DFT results

formula & symmetry & theory & states at the Fermi level [per eV per atom] \\
\hline
Ca2MgPt4Ge3 & P-4m2 & r2SCAN & 0.56 \\
SrAu$_{2}$Bi & Fm$\bar{3}$m, #225 & r2SCAN+rVV10 & 0.51 \\